DFT results

Crystal & Symmetry & Method & Result \\
\hline
CrS3V & No. 11 & r2SCAN meta-GGA & elastic constant (C44) 55.8 GPa; elastic constant (C55) 41.6 GPa; elastic constant (C66) 46.8 GPa; elastic constant (C15) -2.9 GPa; elastic constant (C25) 6.7 GPa; elastic constant (C35) 19.1 GPa \\
InMnO6Ta & No. 102 & r2SCAN+U & elastic constant (C11) 284 GPa; elastic constant (C12) 195 GPa; elastic constant (C13) 154 GPa; elastic constant (C33) 438 GPa; elastic constant (C44) 97.1 GPa; elastic constant (C66) 208 GPa \\
ordered Ga0.2Al0.8P & No. 44 & r2SCAN meta-GGA & elastic constant (C11) 170 GPa; elastic constant (C12) 34.1 GPa; elastic constant (C13) 65.9 GPa; elastic constant (C22) 170 GPa; elastic constant (C23) 66.1 GPa; elastic constant (C33) 138 GPa \\
KS4Sn & No. 14 & r2SCAN+rVV10 & elastic constant (C11) 37.3 GPa; elastic constant (C12) 17.2 GPa; elastic constant (C13) 15.2 GPa; elastic constant (C22) 71.2 GPa; elastic constant (C23) 16.7 GPa; elastic constant (C33) 24.9 GPa \\
SiVZr & No. 129 & r2SCAN meta-GGA & elastic constant (C11) 205 GPa; elastic constant (C12) 172 GPa; elastic constant (C13) 78.6 GPa; elastic constant (C33) 328 GPa; elastic constant (C44) 110 GPa; elastic constant (C66) 157 GPa \\
RbEu(SeO4)2 & C2/m & r2SCAN meta-GGA & elastic constant (C11) 20.4 GPa; elastic constant (C12) 10.3 GPa; elastic constant (C13) 6.3 GPa; elastic constant (C22) 71.3 GPa; elastic constant (C23) 21.1 GPa; elastic constant (C33) 34.0 GPa \\
PdSi2YZn & No. 119 & r2SCAN meta-GGA & elastic constant (C11) 203 GPa; elastic constant (C12) 65.6 GPa; elastic constant (C13) 88.5 GPa; elastic constant (C33) 227 GPa; elastic constant (C44) 86.6 GPa; elastic constant (C66) 55.4 GPa \\
AgAuMgY & No. 216 & r2SCAN meta-GGA & elastic constant (C11) 109 GPa; elastic constant (C12) 69.3 GPa; elastic constant (C44) 20.9 GPa \\
KC3O5N4H & No. 2 & r2SCAN meta-GGA & elastic constant (C11) 28.4 GPa; elastic constant (C12) 16.6 GPa; elastic constant (C13) 10.9 GPa; elastic constant (C22) 39.5 GPa; elastic constant (C23) 7.0 GPa; elastic constant (C33) 26.1 GPa \\
GaSb2Zr6 & No. 189 & r2SCAN meta-GGA & elastic constant (C11) 209 GPa; elastic constant (C12) 83.9 GPa; elastic constant (C13) 80.1 GPa; elastic constant (C33) 159 GPa; elastic constant (C44) 71.4 GPa \\
B4LaRu4 & No. 86 & r2SCAN meta-GGA & elastic constant (C11) 335 GPa; elastic constant (C12) 174 GPa; elastic constant (C13) 172 GPa; elastic constant (C33) 422 GPa; elastic constant (C44) 115 GPa; elastic constant (C66) 110 GPa \\
Mg5Ru & No. 12 & r2SCAN meta-GGA & elastic constant (C44) 60.1 GPa; elastic constant (C55) 38.2 GPa; elastic constant (C66) 63.4 GPa; elastic constant (C15) -15.2 GPa; elastic constant (C25) -3.5 GPa; elastic constant (C35) 20.4 GPa \\
Cr2O12RuSr6 & No. 2 & r2SCAN+U & elastic constant (C45) -0.3 GPa; elastic constant (C46) 0.8 GPa; elastic constant (C56) -8.6 GPa \\
LaAu4In3 & R-3m & r2SCAN meta-GGA & elastic constant (C11) 140 GPa; elastic constant (C12) 78.9 GPa; elastic constant (C13) 69.1 GPa; elastic constant (C33) 64.2 GPa; elastic constant (C44) 18.9 GPa; elastic constant (C14) -15.7 GPa \\
Cu2HfSe2S & C2/m & r2SCAN meta-GGA & elastic constant (C11) 119 GPa; elastic constant (C12) 39.5 GPa; elastic constant (C13) 37.8 GPa; elastic constant (C22) 124 GPa; elastic constant (C23) 38.5 GPa; elastic constant (C33) 74.4 GPa \\
GdO4V2 & No. 5 & r2SCAN+U & elastic constant (C46) -0.2 GPa \\
orthorhombic bismuth metasilicate & No. 36 & r2SCAN meta-GGA & elastic constant (C11) 128 GPa; elastic constant (C12) 63.3 GPa; elastic constant (C13) 24.7 GPa; elastic constant (C22) 149 GPa; elastic constant (C23) 27.5 GPa; elastic constant (C33) 167 GPa \\
AgAl3Cu4 & No. 51 & r2SCAN meta-GGA & elastic constant (C44) 74.1 GPa; elastic constant (C55) 39.1 GPa; elastic constant (C66) 81.8 GPa \\
BiSe5Y5 & No. 12 & r2SCAN+rVV10 & elastic constant (C11) 119 GPa; elastic constant (C12) 17.9 GPa; elastic constant (C13) 40.2 GPa; elastic constant (C22) 170 GPa; elastic constant (C23) 19.8 GPa; elastic constant (C33) 130 GPa \\
Sc4Ag3Al & P4/mmm & r2SCAN meta-GGA & elastic constant (C11) 114 GPa; elastic constant (C12) 73.6 GPa; elastic constant (C13) 75.5 GPa; elastic constant (C33) 108 GPa; elastic constant (C44) 57.2 GPa; elastic constant (C66) 57.7 GPa \\
CaCu2Ga2 & P4/nmm & r2SCAN meta-GGA & elastic constant (C11) 127 GPa; elastic constant (C13) 72.8 GPa; elastic constant (C44) 27.3 GPa; elastic constant (C66) 27.2 GPa \\
NiPtY & No. 74 & r2SCAN meta-GGA & elastic constant (C44) 70.4 GPa; elastic constant (C55) 78.7 GPa; elastic constant (C66) 55.3 GPa \\
Mn2O5V & No. 15 & r2SCAN+U & elastic constant (C44) 49.3 GPa; elastic constant (C55) 63.0 GPa; elastic constant (C66) 58.9 GPa; elastic constant (C15) 2.0 GPa; elastic constant (C25) 5.1 GPa; elastic constant (C35) -5.7 GPa \\
albite AlNaO8Si3 & - & r2SCAN meta-GGA & elastic constant (C24) -25.1 GPa; elastic constant (C25) -5.6 GPa; elastic constant (C26) 0.1 GPa; elastic constant (C34) -15.0 GPa; elastic constant (C35) -5.2 GPa; elastic constant (C36) 2.1 GPa \\